* monoclinic Hg2NbCl7 (Cc): r2SCAN+rVV10 calculated density 4.63 g/cc, energy above the convex hull of competing phases 17 meV/atom, cohesive energy Ec 2.97 eV atom⁻¹
* tetragonal NbRh (P4/mmm): PBE calculated density 10.24 g/cc, energy above the convex hull of competing phases -15 meV/atom, cohesive energy Ec 6.78 eV atom⁻¹, total density of states (TDOS) at EF 0.85 per eV per atom
* tetragonal ZrV4As2 (P42/mnm): PBEsol calculated density 7.05 g/cc, total density of states (TDOS) at EF 0.73 per eV per atom
* Pb2CdF6 (P-62m): r²SCAN calculated density 8.41 g/cc, energy above the convex hull of competing phases 27 meV/atom
* cubic HgBr2 (mercuric bromide) (Pa-3): r2SCAN+rVV10 calculated density 5.99 g/cc, cohesive energy Ec 1.73 eV atom⁻¹ [observed: HgBr2 (Cmc21): cohesive energy 1.57 eV per atom (heats of formation); HgBr2 (rhombic, Cmc21): density 6.05 g/cm³]
* monoclinic Li3TcO5 (Cc): r²SCAN calculated density 3.28 g/cc, energy above the convex hull of competing phases 43 meV/atom, cohesive energy Ec 4.68 eV atom⁻¹
* tetragonal KAgCl3 (I4/m): HSEsol calculated density 3.34 g/cc, energy above the convex hull of competing phases 7 meV/atom
* hexagonal ScMnSi (P-62m): r²SCAN calculated density 4.30 g/cc, energy above the convex hull of competing phases 8 meV/atom, cohesive energy Ec 4.65 eV atom⁻¹, total density of states (TDOS) at EF 0.56 per eV per atom [observed: density 4.44 g/cm³ (Fe2P type, X-ray density, X-ray diffraction)]
* trigonal EuCu2Te2 (P-3m1): r2SCAN+rVV10 calculated density 7.31 g/cc, energy above the convex hull of competing phases 77 meV/atom, cohesive energy Ec 3.89 eV atom⁻¹
* trigonal YRu2O6 (P-31m): r²SCAN calculated density 5.78 g/cc, energy above the convex hull of competing phases 41 meV/atom, cohesive energy Ec 5.64 eV atom⁻¹
* monoclinic SrCaH2F2 (P21/m): optB86b-vdW calculated density 3.34 g/cc, energy above the convex hull of competing phases 43 meV/atom
* trigonal PrMg2P2 (P-3m1): r²SCAN calculated density 3.83 g/cc, energy above the convex hull of competing phases 1 meV/atom, total density of states (TDOS) at EF 0.29 per eV per atom
* tetragonal K2NbI4F2 (I4/mmm): r2SCAN+rVV10 calculated density 4.03 g/cc, energy above the convex hull of competing phases 13 meV/atom, cohesive energy Ec 3.63 eV atom⁻¹
* Sr2Co2O5 (Pbam): r2SCAN+U calculated density 5.45 g/cc, energy above the convex hull of competing phases 29 meV/atom
* NaScV3O5 (Pmc21): r2SCAN+U calculated density 4.65 g/cc, energy above the convex hull of competing phases 44 meV/atom
* cubic LiRu2Sb (Fm-3m): r²SCAN calculated density 9.54 g/cc, energy above the convex hull of competing phases 196 meV/atom, cohesive energy Ec 4.29 eV atom⁻¹, total density of states (TDOS) at EF 0.95 per eV per atom